First-principles data

crystal; symmetry; functional; result
TaNbWRu; F-43m; r2SCAN; "reflectivity (450 nm) 60 %; reflectivity (550 nm) 64 %; reflectivity (633 nm) 70 %; reflectivity (650 nm) 71 %"
Sr3FeSn2O9; P-3m1; r2SCAN+U; electronic DOS at the Fermi energy 0.068 per eV per atom